Calculated properties

rhombohedral YbNb(BO3)2 [R-3] | r2SCAN | calculated E_CBM − E_VBM in the gapped spin channel 1.92 eV